First-principles data

| Crystal | Symmetry | System | Theory | Remark | Result |
|---|---|---|---|---|---|
| Y3C5 (110) surface | P4/mmm, no. 123 | - | DFT (r2SCAN) | - | specific surface energy 1.21 J/m^2 |
| Sr5EuYAl(BO3)6 | P1 | - | DFT (r2SCAN) | - | mean atomic volume 12.1 Å³/atom |
| Al2InAu6 | C2/c, no. 15 | - | DFT (r2SCAN) | - | compression modulus 105 GPa |
| I4/mmm Pt2Si(101) on I41/a HfGeO4(001) | - | - | r2SCAN+rVV10 with HSE06 band edges | this method failed a lab check: a barrier's change between two metals on one substrate | Schottky barrier height for electrons 2.00 eV; Schottky barrier height for holes 4.25 eV |
| MnLa3S6 | Cmc21, no. 36 | - | r2SCAN+rVV10 | - | centroid of the La-projected phonon DOS 105 cm^-1; centroid of the Mn-projected phonon DOS 190 cm^-1; centroid of the S-projected phonon DOS 204 cm^-1 |
| AmAlSrO4 | I4mm, no. 107 | - | DFT (r2SCAN) | - | hole eff. mass (ab plane) 3.1 mₑ |
| AlPd3Li | Cmcm, no. 63 | - | DFT (r2SCAN) | - | occupation n_4d per Pd atom 9.4; barycentre of the filled part of the Pd 4d band referenced to the Fermi energy -3.12 eV; occupation n_3p per Al atom 2.1; barycentre of the filled part of the Al 3p band referenced to the Fermi energy -3.68 eV |
| AlInPSb | R3m, no. 160 | -1.2% strain applied along the [1-100] axis | DFT (PBEsol) | doubtful: differences from other cells or methods may come from unequal k-meshes, smearings or other settings | minimum optical phonon frequency ω_min at the Γ point (imaginary modes negative) 29.62 cm^-1 |